First-principles data

In2AlGaSe6 (space group P1, No. 1) by r2SCAN => volume 28 Å³ per atom